First-principles data

According to r2SCAN+rVV10, the SrLaAgTe3 (010) surface in #63 (top layer Sr, then 2 Te, from the bulk band edges) has an E_vac − E_CBM of 2.55 eV.

According to SevenNet-l3i5+D3(BJ) (machine-learned potential), Sc2SnSi3O11 in #1 (remark: without LO-TO splitting) has an ω_max(Γ) of 1050 cm-1.

According to r2SCAN+rVV10, H10B2N2 in #7 has a convex hull distance ΔE_hull of 50 meV/atom, an energy of cohesion of 3.61 eV atom⁻¹ and a volumetric mass density of 0.98 g/cm³.

At the GGA-PBEsol level, CsAg2RhCl6 in R-3 shows a K0 of 18 GPa.

At the r²SCAN level, Ba2LaOsO6 in #12 shows a closest Os–O contact distance of 1.97 Å, a closest La–O contact distance of 2.36 Å and a closest Ba–O contact distance of 2.76 Å.

According to r²SCAN, MgTeO4 in Cmmm (at 300 K) has a median phonon group velocity (heat-carrying modes, κ_max direction) of 3.7 km s⁻¹ and a median τ of heat-carrying phonons along the κ_max direction of 9.9 ps.

According to r2SCAN+DMFT at 600 K with a fixed double counting, paramagnetic, CoNiSi4 in #123 has a DMFT bandgap Eg in the PM phase of 0.0 eV, a DFT+DMFT mass enhancement factor of 1.10, a maximum root-mean-square z component of the instantaneous local moment in DMFT of 1.24 Bohr magnetons and a maximum single-axis long-lived local moment of the paramagnetic phase from DMFT of 0.00 Bohr magnetons.

At the PET-MAD-S 1.6+D3(BJ) (machine-learned potential) level, C2As2F12N2Te4 in #14 (pressurized to 3 GPa) shows an average volume per atom of 16.2 Å^3/atom.